Calculated properties

| Formula | Space group | Case | Theory | Remark | Result |
|---|---|---|---|---|---|
| intermetallic BaHgSn | P63/mmc | n-type carriers | r²SCAN + spin-orbit coupling | The undoped crystal's own electrons and holes change the coefficient by 10 μV/K or more up to 10²⁰ per cm³ at 300 K, up to 10²⁰ at 600 K and up to 10²¹ at 900 K, and the second set's often at heavier doping and lower temperature too. Those values hang on the overlap, and on giving electrons and holes the same relaxation time. r2SCAN can close a real gap | Seebeck coefficient at 900 K (doping 1e+18 per cm³) -37 μV/K; Seebeck coefficient at 900 K (doping 1e+19 per cm³) -39 μV/K; Seebeck coefficient at 900 K (doping 1e+20 per cm³) -57 μV/K; Seebeck coefficient at 900 K (doping 1e+21 per cm³) -111 μV/K |
| strontium zincate | P3121 | n-type carriers | HSE06 + spin-orbit coupling | - | Seebeck coefficient at 900 K (doping 1e+18 per cm³) -512 μV/K; Seebeck coefficient at 900 K (doping 1e+19 per cm³) -316 μV/K; Seebeck coefficient at 900 K (doping 1e+20 per cm³) -138 μV/K |
| AgBiIn4S8 (silver bismuth indium sulfide) | R3m | n-type carriers | HSE06 + spin-orbit coupling | - | Seebeck coefficient at 900 K (doping 1e+18 per cm³) -295 μV/K; Seebeck coefficient at 900 K (doping 1e+19 per cm³) -230 μV/K; Seebeck coefficient at 900 K (doping 1e+20 per cm³) -83 μV/K |
| Ca2GeB2O7 | P-421m | holes | HSE06 + spin-orbit coupling | The holes are so heavy that they may hop rather than move in bands, which the calculation assumes | Seebeck coefficient at 900 K (doping 1e+18 per cm³) 910 μV/K; Seebeck coefficient at 900 K (doping 1e+19 per cm³) 711 μV/K; Seebeck coefficient at 900 K (doping 1e+20 per cm³) 513 μV/K; Seebeck coefficient at 900 K (doping 1e+21 per cm³) 315 μV/K |
| Ba2SrSc2O6 (barium strontium scandium oxide) | I4/mmm | positive charge carriers (holes) | HSE06 + spin-orbit coupling | - | Seebeck coefficient at 900 K (doping 1e+18 per cm³) 692 μV/K; Seebeck coefficient at 900 K (doping 1e+19 per cm³) 494 μV/K; Seebeck coefficient at 900 K (doping 1e+20 per cm³) 300 μV/K; Seebeck coefficient at 900 K (doping 1e+21 per cm³) 138 μV/K |
| RbSH | P21/m | holes | HSE06 + spin-orbit coupling | - | Seebeck coefficient at 900 K (doping 1e+18 per cm³) 787 μV/K; Seebeck coefficient at 900 K (doping 1e+19 per cm³) 588 μV/K; Seebeck coefficient at 900 K (doping 1e+20 per cm³) 392 μV/K; Seebeck coefficient at 900 K (doping 1e+21 per cm³) 210 μV/K |
| MgGaAlTe2Se2 | P1 | positive charge carriers (holes) | r²SCAN + spin-orbit coupling | - | Seebeck coefficient at 900 K (doping 1e+18 per cm³) 757 μV/K; Seebeck coefficient at 900 K (doping 1e+19 per cm³) 558 μV/K; Seebeck coefficient at 900 K (doping 1e+20 per cm³) 361 μV/K; Seebeck coefficient at 900 K (doping 1e+21 per cm³) 170 μV/K |
| tripotassium arsenide | P63/mmc | positive charge carriers (holes) | HSE06 + spin-orbit coupling | The holes are so heavy that they may hop rather than move in bands, which the calculation assumes | Seebeck coefficient at 900 K (doping 1e+18 per cm³) -317 μV/K; Seebeck coefficient at 900 K (doping 1e+19 per cm³) -90 μV/K; Seebeck coefficient at 900 K (doping 1e+20 per cm³) 456 μV/K; Seebeck coefficient at 900 K (doping 1e+21 per cm³) 282 μV/K |
| Sr2AuAs (strontium gold arsenide) | Fm-3m | n-type carriers | HSE06 + spin-orbit coupling | - | Seebeck coefficient at 900 K (doping 1e+18 per cm³) -228 μV/K; Seebeck coefficient at 900 K (doping 1e+19 per cm³) -452 μV/K; Seebeck coefficient at 900 K (doping 1e+20 per cm³) -282 μV/K; Seebeck coefficient at 900 K (doping 1e+21 per cm³) -119 μV/K |
| PdSe2O5 | C2/c | holes | HSE06 + spin-orbit coupling | - | Seebeck coefficient at 900 K (doping 1e+18 per cm³) 780 μV/K; Seebeck coefficient at 900 K (doping 1e+19 per cm³) 581 μV/K; Seebeck coefficient at 900 K (doping 1e+20 per cm³) 382 μV/K; Seebeck coefficient at 900 K (doping 1e+21 per cm³) 178 μV/K |
| lithium ditungstate | P-1 | positive charge carriers (holes) | r²SCAN + spin-orbit coupling | The holes are so heavy that they may hop rather than move in bands, which the calculation assumes | Seebeck coefficient at 900 K (doping 1e+18 per cm³) 843 μV/K; Seebeck coefficient at 900 K (doping 1e+19 per cm³) 644 μV/K; Seebeck coefficient at 900 K (doping 1e+20 per cm³) 446 μV/K; Seebeck coefficient at 900 K (doping 1e+21 per cm³) 248 μV/K |
| Ti3TeO8 | P1 | positive charge carriers (holes) | r²SCAN + spin-orbit coupling | The holes are so heavy that they may hop rather than move in bands, which the calculation assumes | Seebeck coefficient at 900 K (doping 1e+18 per cm³) 778 μV/K; Seebeck coefficient at 900 K (doping 1e+19 per cm³) 580 μV/K; Seebeck coefficient at 900 K (doping 1e+20 per cm³) 380 μV/K; Seebeck coefficient at 900 K (doping 1e+21 per cm³) 175 μV/K |
| Rb2Pt3S4 | Fmmm | holes | r²SCAN + spin-orbit coupling | - | Seebeck coefficient at 900 K (doping 1e+18 per cm³) 730 μV/K; Seebeck coefficient at 900 K (doping 1e+19 per cm³) 535 μV/K; Seebeck coefficient at 900 K (doping 1e+20 per cm³) 339 μV/K; Seebeck coefficient at 900 K (doping 1e+21 per cm³) 155 μV/K |
| pentahydroborite (CaB2O(OH)6·2H2O) | - | n-type carriers | HSE06 + spin-orbit coupling | - | Seebeck coefficient at 900 K (doping 1e+18 per cm³) -561 μV/K; Seebeck coefficient at 900 K (doping 1e+19 per cm³) -364 μV/K; Seebeck coefficient at 900 K (doping 1e+20 per cm³) -178 μV/K |
| Sr2NbN3 (strontium niobium nitride) | C2/c | n-type carriers | HSE06 + spin-orbit coupling | - | Seebeck coefficient at 900 K (doping 1e+18 per cm³) -789 μV/K; Seebeck coefficient at 900 K (doping 1e+19 per cm³) -591 μV/K; Seebeck coefficient at 900 K (doping 1e+20 per cm³) -392 μV/K; Seebeck coefficient at 900 K (doping 1e+21 per cm³) -194 μV/K |
| BaBi2O6 (barium bismuth oxide) | Fddd | n-type carriers | HSE06 + spin-orbit coupling | - | Seebeck coefficient at 900 K (doping 1e+18 per cm³) -538 μV/K; Seebeck coefficient at 900 K (doping 1e+19 per cm³) -342 μV/K; Seebeck coefficient at 900 K (doping 1e+20 per cm³) -160 μV/K |